We ran r²SCAN on hexagonal GaScO3 (P63cm) and found that its conventional cell volume (Z = 6) is 326.1 Å³.
We ran r²SCAN on rhombohedral La8Sb5S3 (R-3m) and found that its volume of the conventional unit cell (hexagonal axes) is 1517 Å³ and its number of formula units Z is 3.
When cubic SnPtSe (P213) is calculated with r²SCAN, the cell volume V (12 atoms) is 252.4 Å³.
When orthorhombic Al4N2AsSb (Pmm2) is calculated with r²SCAN, the cell volume is 131.7 Å³ and the number of atoms in the cell is 8.
We ran r²SCAN on monoclinic Al2CaO4 (P21/m) and found that its unit cell volume is 144.2 Å³ and its number of formula units Z is 2.
When tetragonal Zn2Pt8As (P4/mmm) is calculated with r²SCAN, the unit cell volume is 169.0 Å³ and the number of formula units Z is 1.
We ran r²SCAN on NbAu8 (I4/mmm) and found that its volume of the unit cell (Z = 2) is 320.0 Å³.
We ran r2SCAN+U on monoclinic GaFeBi2O6 (P21/c) and found that its unit cell volume is 237.6 Å³ and its number of atoms in the cell is 20.